Within DFT-r2SCAN, Sc3HfSi4O13N (#10) is found to have a volume of the conventional unit cell (44 atoms) of 511.7 Å³.
RhBiAs (#14) was studied in DFT-r2SCAN, where its volume of the conventional unit cell equals 252.0 Å³ and its number of formula units Z equals 4.
Within SevenNet-0 (machine-learned potential), In5AlAs6 (#146) is found to have a volume of the conventional unit cell (hexagonal axes) of 1027 Å³ and a number of atoms in the cell of 36.
Within DFT-r2SCAN, TaNbN2 (#187) is found to have a volume of the conventional unit cell of 42.52 Å³ and a number of atoms in the cell of 4.
Within WC, wurtzite BeTe is found to have a volume of the conventional unit cell (4 atoms) of 88.71 Å³.
SrLaAuZn (#216) was studied in DFT-r2SCAN, where its volume of the conventional unit cell equals 434.6 Å³, its number of formula units Z equals 4 and its volume per atom equals 27.16 Å³.
MgZn2S2Te (#44) was studied in DFT-PBEsol, where its volume of the conventional unit cell equals 277.8 Å³, its number of atoms in the cell equals 12 and its volume per atom equals 23.15 Å³.
B2NAs (#156) was studied in DFT-r2SCAN, where its volume of the conventional unit cell equals 39.01 Å³ and its number of atoms in the cell equals 4.
aragonite CaCO3 (Pnma) was studied in DFT-r2SCAN, where its volume of the conventional unit cell (20 atoms) equals 224.2 Å³.
Zn4S3Se (#156) was studied in Stillinger-Weber (force field), where its volume of the conventional unit cell (8 atoms) equals 164.8 Å³.
BaSrSeF2 (#99) was studied in r²SCAN+rVV10, where its volume of the conventional unit cell equals 130.4 Å³ and its number of formula units Z equals 1.
Within PET-OMAD-S (machine-learned potential), LuF3 (P-3m1) is found to have a volume of the conventional unit cell (Z = 1) of 55.85 Å³.
SrMoFeP2 (#119) was studied in PET-OMat-S (machine-learned potential), where its volume of the conventional unit cell equals 186.6 Å³ and its number of formula units Z equals 2.
Within DFT (LDA), ZnBi (#61) is found to have a volume of the conventional unit cell of 408.5 Å³ and a number of atoms in the cell of 16.
Pb5S2Se3 (C2/m) was studied in DFT-PBE, where its volume of the conventional unit cell equals 576.9 Å³, its number of formula units Z equals 2 and its volume per atom equals 28.85 Å³.
Within DFT-HSE06, TiV2Cr (#123) is found to have a volume of the conventional unit cell of 54.08 Å³ and a number of atoms in the cell of 4.